At the DFT-HSE06 level, Fe2RuGa3 (P4/mmm) (remark: doubtful: it relaxed to a cell whose proportions differ from the given one's by over 8%) shows a unit cell volume of 82.81 Å³ and a number of atoms in the cell of 6.
According to r2SCAN+rVV10, TbAl3Cl12 (P3112, trigonal) has a unit cell volume of 1419 Å³, a number of atoms in the cell of 48 and a volume per atom of 29.57 Å³.
At the PET-MAD-S 1.6 (machine-learned potential) level, TiPdSi2 (Pmn21, orthorhombic) shows a cell volume V of 114.1 Å³, a number of atoms in the cell of 8 and a volume per atom of 14.26 Å³.
According to DFT (LDA), CuAlW2O8 (P2, monoclinic) has a unit cell volume of 120.6 Å³, a number of formula units Z of 1 and a volume per atom of 10.05 Å³.
At the DFT-r2SCAN level, Zr3Ti3AgIn (R3) shows a unit cell volume (hexagonal axes) of 470.2 Å³ and a number of atoms in the cell of 24.
According to PET-OMat-S (machine-learned potential), HgMgS2 (P3m1, trigonal) has a cell volume V of 99.89 Å³ and a number of formula units Z of 1.
At the DFT-r2SCAN level, cubic CaGeO3 perovskite (Pm-3m, cubic) shows a cell volume V (Z = 1) of 52.01 Å³ and a volume per atom of 10.40 Å³.
According to r2SCAN+rVV10, Cs3CaMg2Br9 (P-3m1, trigonal) has a unit-cell volume of 483.9 Å³, a number of formula units Z of 1 and a volume per atom of 32.26 Å³.
At the DFT-r2SCAN level, MnNi6Al (Fm-3m) shows a unit cell volume (Z = 4) of 353.6 Å³.
According to MACE-MPA-0 (machine-learned potential), CuSO4 (F-43m, cubic) has a unit cell volume of 490.1 Å³, a number of formula units Z of 4 and a volume per atom of 20.42 Å³.
According to DFT (LDA), ZnGa2SnN4 (I-4) has a cell volume V of 192.8 Å³, a number of atoms in the cell of 16 and a volume per atom of 12.05 Å³.
According to DFT-r2SCAN, antiperovskite La3InN (Pm-3m) has a volume of the unit cell of 135.8 Å³, a number of formula units Z of 1 and a volume per atom of 27.16 Å³.